Simulation summary

Task: estimate the r²SCAN+rVV10 result for Y₈CAs₃Te₃ (space group R3̄m, no. 166).
Answer: E_hull 88 meV atom⁻¹, cohesive energy 5.37 eV per atom, density of states at the Fermi level 0.64 per eV per atom, bare Sommerfeld coefficient 22.6 mJ/(mol K²), theoretical density 5.42 g/cm3 and DFT+SOC formation energy -1.424 eV per atom

Task: estimate the PBEsol+DMFT result for TaNbSi₃C₅ (space group P3m1, no. 156) (pressure: 6 GPa).
Answer: Sommerfeld constant 10.39 mJ/(mol K²)

Task: estimate the r²SCAN+rVV10 result for Ba2MgZrSe5 (space group Cmc21).
Answer: S_vib(50 K) 53.1 J/(mol K), S_vib(100 K) 143.1 J/(mol K), S_vib(200 K) 273.6 J/(mol K), S_vib(298 K) 357.3 J/(mol K), S_vib(600 K) 510.3 J/(mol K) and S_vib(1000 K) 624.6 J/(mol K)

Task: estimate the r²SCAN+U result for Ni5VO4(BO3)2 (space group Pmc21).
Answer: E_hull 24 meV atom⁻¹, density of states at the Fermi level 0.16 per eV per atom, bare Sommerfeld coefficient 6.8 mJ/(mol K²) and theoretical density 5.22 g/cm3